{"compound": "PbCdSn2S4", "space_group": "P2/m", "method": "r2SCAN", "avg. NN distance at the S site (6 neighbors) [Å]": 2.887}